DFT results

r2SCAN meta-GGA predicts that CrNiPt14 in P4/mmm, No. 123 has a net magnetic moment of 0.0 μB/atom. r2SCAN meta-GGA predicts that Y2IrO6 in P21/c, No. 14 has a net magnetic moment of 0.0 μB/atom. r2SCAN meta-GGA predicts that Ba2Pu3O8 in C2/m, No. 12 has a net magnetic moment of 0.9 μB/atom. r2SCAN+U gives HfVO4 in C2/m, No. 12 a net magnetic moment of 0.2 μB/atom. r2SCAN meta-GGA predicts that Co2Ni in Immm, No. 71 has a net magnetic moment of 1.4 μB/atom. r2SCAN meta-GGA gives ScHfInN in P-6m2 a net magnetic moment of 0.0 μB/atom. HSE06 hybrid DFT gives PtCo3Ni in R3m (remark: doubtful: the cell isn't fully relaxed) a net magnetic moment of 1.4 μB/atom. r2SCAN meta-GGA gives CoHf2N2 in I4/mmm, No. 139 a net magnetic moment of 0.2 μB/atom. vdW-DF-cx predicts that AsTeS2 in P1, No. 1 has a net magnetic moment of 0.0 μB/atom. r2SCAN meta-GGA gives Fe2CuGe in P4/mmm, No. 123 (remark: the magnetic order is undecided) a net magnetic moment of 1.3 μB/atom. r2SCAN+U predicts that NiScO2 in R-3m, No. 166 has a net magnetic moment of 0.0 μB/atom. r2SCAN meta-GGA predicts that LaY9Si8 in P21 has a net magnetic moment of 0.2 μB/atom. r2SCAN meta-GGA gives Zr5Pb3 in P63/mcm, No. 193 a net magnetic moment of 0.0 μB/atom. DFT-LDA gives BaCu3O4 in Cmmm, No. 65 (+1.5% uniaxial strain along [001]) (remark: doubtful) a net magnetic moment of 0.0 μB/atom. r2SCAN+U gives BaCeO2Cl in P4mm, No. 99 a net magnetic moment of 0.2 μB/atom. HSE03 predicts that the (110) surface of Y2NiF8 in C2/m (5.5 Å film) has a net magnetic moment of 0.2 μB/atom. r2SCAN meta-GGA gives ScV5Ge5 in C2/m a net magnetic moment of 0.1 μB/atom. HISS gives Ba4ZrRu3O12 in R-3m, No. 166 a net magnetic moment of 0.2 μB/atom. r2SCANh gives CaCu2GeS4 in I-42m, No. 121 a net magnetic moment of 0.0 μB/atom. r2SCAN+U gives KV(SO4)2 in R-3, No. 148 a net magnetic moment of 0.2 μB/atom. MS2 gives FeCoNi2 in Pmm2, No. 25 a net magnetic moment of 1.5 μB/atom. HSE06 hybrid DFT predicts that the (0001) surface plane of EuHg3 in P63/mmc, No. 194 (7.6 Å film) (remark: not the ground state) has a net magnetic moment of 1.9 μB/atom. r2SCAN+U gives CrTaF6 in Fm-3m a net magnetic moment of 0.0 μB/atom. r2SCAN meta-GGA predicts that Mg4CuIn in C2/c has a net magnetic moment of 0.0 μB/atom.